DFT results

Ba2CaRuO6 in Fm-3m by r2SCAN (remark: not the ground state) => cell volume V 580.8 Å³, number of formula units Z 4, volume per atom 14.52 Å³
Pt6Pd2LaCaB2 in P6/mmm, no. 191 by r2SCAN => unit-cell volume (12 atoms) 196.1 Å³
C40 TiSi2 in P6_222, no. 180 by rVV10 => unit cell volume (9 atoms) 128.7 Å³, volume per atom 14.30 Å³
HfNb2C3 in P-3m1 by PBEsol => unit cell volume 68.32 Å³, number of atoms in the cell 6
Sr3CaMg8 in P3m1 by PBEsol => volume of the conventional unit cell 356.8 Å³, number of formula units Z 1, volume per atom 29.73 Å³
Mo2Te3 in C2/c, no. 15 by r2SCAN+rVV10 => unit cell volume 1679 Å³, number of atoms in the cell 60
Ti2PbBaO6 in Amm2, no. 38 by r2SCAN => unit cell volume (Z = 2) 261.0 Å³
Br in I4/mmm, no. 139 by rVV10 => volume of the conventional unit cell (2 atoms) 58.62 Å³
CdZnSSe in R3m by r2SCAN => unit cell volume (hexagonal axes, 24 atoms) 574.8 Å³
Sn2AuSb in R-3m, no. 166 by PBEsol => unit cell volume (hexagonal axes, Z = 3) 301.6 Å³
LaYSc2O6 in P21/m by PBE => unit cell volume (Z = 2) 260.8 Å³, volume per atom 13.04 Å³
CoNi12Li3 in P4/mmm by PBEsol => unit cell volume (16 atoms) 166.2 Å³
CoCaF5 in C2/m, no. 12 by r2SCAN => unit-cell volume 203.4 Å³, number of formula units Z 2
Ta2Hf2MgC2 in P3m1, no. 156 by r2SCAN => unit-cell volume 1221 Å³, number of atoms in the cell 77
GaAlCuCo2Ti in Amm2, no. 38 by PET-OMat-S (machine-learned potential) => cell volume V 153.6 Å³, number of atoms in the cell 12, volume per atom 12.80 Å³
ErNaP2S6 in P-31c, no. 163 by r2SCAN+rVV10 => conventional cell volume 458.8 Å³, number of formula units Z 2
α-Fe by EAM (force field) => unit cell volume 23.55 Å³, number of atoms in the cell 2
Pt in Fm-3m by PBEsol => volume of the conventional unit cell 59.90 Å³, number of atoms in the cell 4
Hf3NiSi3 in C2/m by r2SCAN => volume of the unit cell (28 atoms) 444.6 Å³, volume per atom 15.88 Å³
GeW2O6 in Pm, no. 6 by r2SCAN => unit-cell volume (72 atoms) 1079 Å³, volume per atom 14.99 Å³
GaCuBa in P4/nmm, no. 129 by r2SCAN => cell volume 177.8 Å³, number of formula units Z 2, volume per atom 29.64 Å³
Pt8Mn2P in P4/mmm, no. 123 by r2SCAN => unit-cell volume 165.8 Å³, number of atoms in the cell 11
Fe2RuCo3Ga6 in C2/m by SOGGA11 => cell volume V 308.0 Å³, number of atoms in the cell 24
BiCo2Ti in Fm-3m, no. 225 by r2SCAN => cell volume V (Z = 4) 231.0 Å³, volume per atom 14.44 Å³
wurtzite AlN in P63mc by LDA => cell volume V 40.59 Å³, number of formula units Z 2, volume per atom 10.15 Å³
AlIn4As4Sb in R3m, no. 160 by optB88-vdW => unit-cell volume (hexagonal axes) 901.8 Å³, number of atoms in the cell 30
InAl3N4 in P3m1 by r2SCAN => cell volume 92.98 Å³, number of formula units Z 1, volume per atom 11.62 Å³
GaLuRb2Br6 in R-3, no. 148 by LDA => cell volume (hexagonal axes) 969.8 Å³, number of atoms in the cell 30, volume per atom 32.33 Å³
CuSrTeF in P4/nmm, no. 129 by r2SCAN => volume of the unit cell 165.9 Å³, number of formula units Z 2
Al2CuPN4 in Pmn2_1, no. 31 by r2SCAN => volume of the unit cell (16 atoms) 160.5 Å³
Ba8N4BrClI2 in P2/m, no. 10 by PBEsol (remark: doubtful: it relaxed to a cell whose proportions differ from the given one's by over 8%) => cell volume V (16 atoms) 463.4 Å³
V4PoTe3 in Pmm2 by r2SCAN+rVV10 => volume of the conventional unit cell (8 atoms) 186.4 Å³